DFT results

Q: What does Boltzmann equation in PET-MAD, on a structure that the potential relaxed and DFT didn't give for KAlSn (space group #187) (temperature: 300, grain: 50)?
A: The relative coherence contribution to the lattice thermal conductivity at 300 K (BTE, machine-learned potential) is 0.0 %, the fractional four-phonon scattering rate Γ4/Γ_tot of heat-carrying phonons at 300 K from the Boltzmann transport equation (BTE) using an ML interatomic potential is 17 %, the Λ at κ_cum/κL = 0.5 (MLP-based phonon BTE, 300 K) is 43.7 nm and the average lattice thermal conductivity at 300 K for a grain size of 50 nm (BTE, machine-learning potential) is 2.8 W m⁻¹ K⁻¹.

Q: What does Boltzmann equation in PET-MAD, on a structure that the potential relaxed and DFT didn't give for AcTaO4 (space group Cmc21) (temperature: 300)?
A: The relative coherence contribution to the lattice thermal conductivity at 300 K (BTE, machine-learned potential) is 18 %, the fractional four-phonon scattering rate Γ4/Γ_tot of heat-carrying phonons at 300 K from the Boltzmann transport equation (BTE) using an ML interatomic potential is 9 % and the Λ at κ_cum/κL = 0.5 (MLP-based phonon BTE, 300 K) is 4.7 nm.

Task: estimate the Boltzmann equation in PET-MAD, on a structure that the potential relaxed and DFT didn't result for TlCuSnS3 (space group #162) (temperature: 300).
Answer: relative coherence contribution to the lattice thermal conductivity at 300 K (BTE, machine-learned potential) 15 %, fractional four-phonon scattering rate Γ4/Γ_tot of heat-carrying phonons at 300 K from the Boltzmann transport equation (BTE) using an ML interatomic potential 18 % and Λ at κ_cum/κL = 0.5 (MLP-based phonon BTE, 300 K) 6.1 nm

Q: What does Boltzmann equation in PET-MAD, on a structure that the potential relaxed and DFT didn't give for K2Cu2ThS4 (space group #12) (temperature: 300)?
A: The relative coherence contribution to the lattice thermal conductivity at 300 K (BTE, machine-learned potential) is 9 %, the fractional four-phonon scattering rate Γ4/Γ_tot of heat-carrying phonons at 300 K from the Boltzmann transport equation (BTE) using an ML interatomic potential is 16 % and the Λ at κ_cum/κL = 0.5 (MLP-based phonon BTE, 300 K) is 15.6 nm.

Task: estimate the Boltzmann equation in PET-MAD, on a structure that the potential relaxed and DFT didn't result for CaI2 (space group Pbca) (temperature: 300).
Answer: relative coherence contribution to the lattice thermal conductivity at 300 K (BTE, machine-learned potential) 26 %, fractional four-phonon scattering rate Γ4/Γ_tot of heat-carrying phonons at 300 K from the Boltzmann transport equation (BTE) using an ML interatomic potential 20 % and Λ at κ_cum/κL = 0.5 (MLP-based phonon BTE, 300 K) 9.4 nm